{"compound": "orthorhombic Ta₄Mo₃Ir", "space_group": "#47", "method": "DFT-r2SCAN", "remark": "63% if the elements aren't told apart", "area fraction of the dominant facet family in the Wulff shape [%]": 37.9}